[GGA-PBEsol] Cu2InGaTe4 (I-42m): volume of the unit cell = 450.2 Å³, number of formula units Z = 2
[r²SCAN] Y3ScH4 (P-43m): volume of the unit cell = 132.7 Å³, number of formula units Z = 1
[HSE] In6S7 (P2_1/m): volume of the unit cell (26 atoms) = 611.5 Å³
[r²SCAN] La2(CN2)3 (C2/c): volume of the unit cell (Z = 4) = 618.2 Å³, volume per atom = 14.05 Å³